Calculated properties

According to PBEsol, CaCo4LaP4 (space group P4/mmm, tetragonal) (remark: without LO-TO splitting) has a highest Γ-point phonon frequency of 379 1/cm. At the r2SCAN level, AsPt5Zn (space group P4/mmm, tetragonal) shows a superconducting pairing gap of 0.020 meV, a London penetration depth λL of 53 nm, a coherence length ξ of 3800 nm, an electronic specific heat coefficient γ including electron-phonon enhancement of 10 mJ/(K² mol of formula units), a spin-summed density of states at the Fermi energy of 0.45 per eV per atom and a plasma frequency of 4.4 eV.